DFT results

When SrYCoO4 (space group No. 107) is calculated with r²SCAN+U, the shear modulus is 107 GPa, the modulus of elasticity is 266 GPa, the Poisson's ratio ν is 0.24, the theoretical density is 5.99 g cm⁻³, the bulk modulus B is 171 GPa and the universal anisotropy index A^U is 0.26.